Computed values

DFT-r2SCAN predicts that the (11-20) surface of CuZn32Se32 in R3m, no. 160 has a ΔE_ads of undissociated CH4 at the r²SCAN level of -0.10 eV.

DFT-r2SCAN predicts that the (110) surface of ScWTc2 in Fm-3m, no. 225 has a ΔE_ads of undissociated CH4 at the r²SCAN level of -0.12 eV.